DFT results

Crystal	Space group	Method	Remark	Result
CuAgCl6	R-3	HSE	-	unit cell volume (hexagonal axes, Z = 3) 556.6 Å³
CdHg4TeSe4	I-4m2	HSE	-	volume of the unit cell (20 atoms) 610.2 Å³
Hf2LaNaO6	I-42m	r²SCAN	-	unit-cell volume 263.4 Å³; number of formula units Z 2
Pt2Co3Mn3	P-4m2	PET-OMat-S (machine-learned potential)	-	unit cell volume 101.2 Å³; number of formula units Z 1
SnZr4B2N2	P63mc	r²SCAN	-	volume of the conventional unit cell (18 atoms) 247.1 Å³
Cu2Zn2MnZr	Imm2	LDA	-	unit cell volume 160.3 Å³; number of atoms in the cell 12
Mn2MgLiGeAs	P4mm	GGA-PBEsol	-	conventional cell volume 90.60 Å³; number of atoms in the cell 6
NiCoMo2	P4/mmm	GGA-PBEsol	doubtful	volume of the unit cell 51.40 Å³; number of formula units Z 1
CuPt11O16	P-42m	r²SCAN	-	unit cell volume 345.8 Å³; number of atoms in the cell 28
Ni2Pt3Fe5	P4/mmm	PET-OMat-S (machine-learned potential)	-	cell volume V (Z = 1) 125.7 Å³
In3AlBa6O12	Amm2	MACE-MPA-0 (machine-learned potential)	-	unit cell volume 764.4 Å³; number of atoms in the cell 44; volume per atom 17.37 Å³
MoSi2-type Ti2Pd	I4/mmm	r²SCAN	-	cell volume (Z = 2) 95.56 Å³
MoNiSi2	P4/nmm	r²SCAN	-	volume of the conventional unit cell 103.5 Å³; number of formula units Z 2
GaYLa2O6	Cmc21	r²SCAN	-	cell volume V 598.0 Å³; number of atoms in the cell 40
PdGe64	R-3m	r²SCAN	-	unit-cell volume (hexagonal axes, Z = 3) 4436 Å³
MgCoBO4	Ccc2	PBE+U	-	cell volume (56 atoms) 652.4 Å³